{"compound": "Ba5Sr", "space_group": "Cmmm", "method": "r2SCAN", "g(E_F) [per eV per atom]": 0.78}
{"compound": "LaY3", "space_group": "P-6m2", "method": "PBEsol", "lowest zone-center optical phonon frequency (negative if imaginary) [1/cm]": 46.81}
{"compound": "Cs5P5Se12", "space_group": "P-4", "method": "r2SCAN0", "E_form [eV per atom]": -0.78}
{"compound": "LaCoIn5", "space_group": "P4/mmm", "method": "r2SCAN", "direction-averaged coefficient of linear thermal expansion (CLTE) at 300 K [10⁻⁶/K]": 17.7, "coefficient of thermal expansion at 300 K in the full quasiharmonic approximation [10⁻⁶/K]": 19.8, "electronic thermal expansion coefficient α_el [10⁻⁶/K]": 0.3, "thermodynamic Gruneisen parameter (300 K)": 1.91, "(∂P/∂T)_V at 300 K [MPa/K]": 3.3, "volumetric expansion from zero-point vibrations relative to the static lattice [% of volume]": 0.43}
{"compound": "MnSi2Bi", "space_group": "P4/mmm", "method": "r2SCAN+rVV10", "E_form [eV per atom]": -0.14}
{"compound": "In2GaAlS4", "space_group": "I-4", "method": "r2SCAN+rVV10", "Ga-site V_zz [×10²¹ V/m²]": 4.79, "EFG asymmetry parameter η at the Ga site": 0.00, "absolute value of the nuclear quadrupole coupling constant of gallium [MHz]": 19.8, "highest nuclear quadrupole resonance frequency of gallium [MHz]": 9.90, "Al-site V_zz [×10²¹ V/m²]": 2.07, "EFG asymmetry parameter η at the Al site": 0.00}
{"compound": "C2GeSi5", "space_group": "P3m1", "method": "PBEsol", "DOS within ~0.2 eV of E_F [states/eV per atom]": 0.289}
{"compound": "HfRuTaO7", "space_group": "P2_1/c", "method": "r2SCAN+rVV10", "largest atomic magnetic moment [μ_B]": 1.11, "energy by which FM order is favored over the best competing order [meV per magnetic atom]": -186}
{"compound": "SrSe2", "space_group": "C2/c", "method": "HSE06", "calculated smallest valence-to-conduction band separation at the same k-point [eV]": 1.49, "calculated SOC-corrected band gap [eV]": 1.41}
{"compound": "YB12 on α-Ga2O3(0001)", "method": "r2SCAN with HSE06 band edges", "remark": "this method failed its lab check", "barrier height Φ_Bn [eV]": 0.72, "barrier height Φ_Bp [eV]": 3.90}
{"compound": "terbium aluminium borate", "space_group": "R32", "method": "HSE06", "remark": "4f levels left out", "calculated smallest valence-to-conduction band separation at the same k-point [eV]": 7.48}
{"compound": "Mg2AuN", "space_group": "R-3m", "method": "r2SCAN", "G-modulus [GPa]": 39.4, "modulus of elasticity in tension [GPa]": 104, "Poisson's ratio σ": 0.32, "crystal density [g/cm³]": 7.46, "bulk modulus B [GPa]": 94.1, "elastic anisotropy index Aᵁ": 0.48}